Simulation summary

When C12N2Br2F8 in P21/c is calculated with r²SCAN+rVV10 shifted to the HSE06 gap, the refractive index at long wavelengths is 1.93, the electronic permittivity is 3.74, the refractive index at 589 nm is 2.13, the birefringence at long wavelengths is 0.924, the birefringence at 589 nm is 1.311 and the onset of direct absorption at 1 per μm is 2.92 eV.

When NbCaSr2O6 in C2/m is calculated with r²SCAN, the resistivity times mean free path along worst axis is 78.9 ×10⁻¹⁶ Ω m² and the spin polarisation of current is -100 %.

We ran HSE on ordered PbZr0.6Ti0.4O3 in R3m and found that its computed least direct gap is 3.88 eV, its computed band gap with spin-orbit coupling is 3.67 eV and its computed least direct gap with spin-orbit coupling is 3.67 eV.

We ran r²SCAN on PtPd2Fe3(131) in Cmmm (top layer PtPd2Fe3, then PtPd2Fe3) and found that its outer atoms move out from slab middle (Fe) is -0.11 Å, its outer atoms move out from slab middle (Pd) is 0.03 Å and its outer atoms move out from slab middle (Pt) is -0.05 Å.

When Zn3Cu2AuHf3 in P31m is calculated with r²SCAN-L, the density of states within about 0.4 eV of the Fermi level is 0.576 states/eV per atom.

When ordered Ge0.4375Si0.5625 in P1 is calculated with r²SCAN, the nearest neighbours (Si–Si) is 2.35 Å and the nearest neighbours (Ge–Si) is 2.39 Å.

When Si(Hf) in amorphous Hf16.67O66.67Si16.67 (average over sites) is calculated with HSE (remark: this method missed its lab check; a learned potential made the glass; only 1 of 6 sites gave a value), the vertical level above valence band (charge -1 to -2) is 5.98 eV and the vertical level below conduction band (charge -1 to -2) is 0.06 eV.

We ran r²SCAN on GaPt2Ti2Sb(001) in I-42d (top layer 2 Pt, then Ti2GaSb) and found that its work function is 4.41 eV.

We ran r²SCAN on Be6Cu3Co5 in P4/mmm and found that its bulk modulus is 183 GPa.

We ran r²SCAN on CsSbP2O8(10-10) in P-3 (top layer O (out of PO2), then PO (out of PO2) and O) and found that its outer atoms move out from slab middle (O) is -1.20 Å.

When Li2PbOsCl8 in P-1 is calculated with r²SCAN+rVV10, the computed least direct gap is 0.46 eV and the computed band gap with spin-orbit coupling is 0.36 eV.

We ran r²SCAN on GaPtMn2 in P4/mmm and found that its field gradient Vzz (Mn) is -2.89 ×10²¹ V/m², its field gradient's asymmetry (Mn) is 0.76, its quadrupole coupling size (Mn) is 23.1 MHz, its highest NQR line (Mn) is 6.35 MHz, its field gradient Vzz (Ga) is -2.95 ×10²¹ V/m² and its field gradient's asymmetry (Ga) is 0.00.

When the cubic Ge(111)/tetragonal Ca4Sb2O(001) heterojunction is calculated with r²SCAN+rVV10 with HSE06 band edges, the valence offset (film less substrate) is 0.955 eV and the conduction offset (film less substrate) is 0.261 eV.

We ran HSE on MoPd4 in I4/m (+3% biaxial strain in the (001) plane) and found that its lowest optical phonon at the zone centre (negative if imaginary) is 134.9 cm⁻¹.

We ran r²SCAN on Sc4FeAl3 in P4/mmm and found that its volume is 18.2 Å³/atom.

We ran r²SCAN on Ga2TaHf2 in P4/mbm (remark: metallic, and in good metals electrons carry most of the heat) and found that its bulk over shear modulus is 1.52, its longitudinal sound speed is 4.73 km/s, its transverse sound speed is 2.80 km/s, its mean sound speed is 3.10 km/s, its Debye temperature is 351 K and its minimum lattice thermal conductivity is 0.83 W/(m K).

We ran HSE03 on AlVTa2N2 in P4/nmm and found that its computed band gap is 0.00 eV.

We ran r²SCAN + SOC on free carriers (electrons) in HgGeS in P3m1 (remark: The undoped crystal's own electrons and holes change the coefficient by 10 μV/K or more up to 10¹⁹ per cm³ at 900 K, and the second set's often at heavier doping and lower temperature too. Those values hang on the gap, and on giving electrons and holes the same relaxation time. r2SCAN usually makes a gap too narrow. HSE06 gives these bands a gap of 0.94 eV) and found that its highest power factor over relaxation time (with a coefficient of at least 100 microvolt per K, 600 K) is 29 ×10¹⁰ W/(m K² s) and its highest power factor over relaxation time (with a coefficient of at least 100 microvolt per K, 900 K) is 57 ×10¹⁰ W/(m K² s).

When WNb2La2SrO12 in I41/a is calculated with r²SCAN, the bulk modulus is 101 GPa.

We ran r²SCAN+rVV10 on ordered MoOI0.5Br1.5 in P1 and found that its formation energy is -1.28 eV/atom.

When FeCrSe4 in C2/m is calculated with r²SCAN+rVV10, the volume is 20.0 Å³/atom.

When RbCs2AsF6 in Fm-3m (under uniaxial strain of -0.8% in the [110] direction) is calculated with GGA-PBEsol, the volume is 20.7 Å³/atom.

We ran r²SCAN+D3(BJ) on Bi3SbSeTe5 in Cm and found that its formation energy is -0.26 eV/atom.

We ran r²SCAN on ReSrF6 in Fm-3m and found that its magnetic moment is 0.00 μB/atom.

We ran r²SCAN on Ti5MgN6 in C2/m and found that its magnetic moment is 0.00 μB/atom.

When Ti4ScN5 in I4/m (spin-orbit: if heavy) is calculated with r²SCAN with the coupling to phonons, the Sommerfeld coefficient γ in r2SCAN, with any correction for spin-orbit coupling is 16.50 mJ/(mol K²).

We ran r²SCAN+rVV10 on ordered Cs0.5K1.5NaBi in P3m1 and found that its field gradient Vzz (Cs) is -3.48 ×10²¹ V/m², its field gradient's asymmetry (Cs) is 0.00, its quadrupole coupling size (Cs) is 0.289 MHz and its highest NQR line (Cs) is 0.062 MHz.

When PbCuDy in P63mc is calculated with r²SCAN (remark: 4f moments left out), the magnetic moment is 0.00 μB/atom.

When LaPt4Pd in F-43m is calculated with GGA-PBEsol, the Drude plasma energy (mean over directions) is 3.866 eV, the resistivity times mean free path, ρλ (mean over directions) is 17.43 10⁻¹⁶ Ω m², the Poisson's ratio (Hill average) is 0.325, the longitudinal speed of sound in a polycrystal is 4.268 km/s, the transverse speed of sound in a polycrystal is 2.175 km/s and the elastic Debye temperature is 278.0 K.

When amorphous ZrO2–La2O3–Nb2O5 (70.1 mol% ZrO2, 19.5 mol% La2O3, 10.4 mol% Nb2O5) is calculated with r²SCAN (remark: a learned potential made the glass), the static dielectric constant is 22.6.

When free carriers (electrons) in CuBa2O2F in R-3m is calculated with HSE06 + SOC, the Seebeck coefficient at 300 K (doping 1e+18 per cm³) is -632 μV/K, the Seebeck coefficient at 300 K (doping 1e+19 per cm³) is -434 μV/K, the Seebeck coefficient at 300 K (doping 1e+20 per cm³) is -239 μV/K and the Seebeck coefficient at 300 K (doping 1e+21 per cm³) is -78 μV/K.

We ran r²SCAN+rVV10 on SrGe2Br3Cl3 in Cm (remark: doubtful: the cells may differ in a second way, such as a distortion that only some of them made, so their differences needn't come from the stated change) and found that its formation energy is -1.44 eV/atom.